DFT results

compound  symmetry  method  remark  result
amorphous Se₀.₆₇Ge₀.₂₁Sn₀.₁₂  -  r²SCAN+rVV10  a learned potential made the glass  density 4.48 g/cm³
Mn₃Al₄  #71  revTPSS  -  density 4.96 g/cm³; states at Fermi level 0.34 per eV per atom
amorphous Si31Al23Sr23Zr23 oxynitride with 44% N  -  r²SCAN+rVV10  a learned potential made the glass  density 3.97 g/cm³
InAuSn  #139  r²SCAN  -  density 10.23 g/cm³; mean distance to the nearest neighbour 2.845 Å; lattice constant a 4.159 Å; lattice constant c 16.16 Å; mean distance from the In site to its 12 nearest neighbours 3.224 Å